| Formula | Space group | Theory | Remark | Result |
|---|---|---|---|---|
| Li5MgZnN3 | R3m | r2SCAN | - | conventional cell volume (hexagonal axes) 558.6 Å³; number of formula units Z 6 |
| SnSiGe2 | Imm2 | PET-MAD-S 1.6 (machine-learned potential) | - | conventional cell volume 400.2 Å³; number of formula units Z 4 |
| rhombohedral perovskite BaTiO3 | - | rigid-ion Morse (force field) | doubtful | conventional cell volume (hexagonal axes, 15 atoms) 192.4 Å³ |
| SrRu2As2 | I4/mmm, no. 139 | r2SCAN | - | conventional cell volume 198.6 Å³; number of formula units Z 2 |
| TlReO4 | I41/a | r2SCAN | - | conventional cell volume (Z = 4) 438.0 Å³ |
| MgSn2S2Se | Immm | PBEsol | - | conventional cell volume (12 atoms) 273.0 Å³ |
| Ca2Pd2Bi3 | C2/m, no. 12 | r2SCAN+rVV10 | - | conventional cell volume (14 atoms) 355.9 Å³ |
| Th3N4 | R-3m, no. 166 | r2SCANh | - | conventional cell volume (hexagonal axes) 355.7 Å³; number of formula units Z 3 |